Computed values

When Ti$_{5}$MoAl$_{2}$ in I4/mmm is calculated with r²SCAN, the shear modulus G is 63.3 GPa, the Young's modulus is 163 GPa, the Poisson's coefficient ν is 0.29, the D$_{calc}$ is 4.92 g/cm³, the incompressibility K is 129 GPa and the universal anisotropy index A^U is 0.21.

When CsIO$_{3}$ in R3m is calculated with r²SCAN, the shear modulus G is 14 GPa and the Young's modulus is 36 GPa.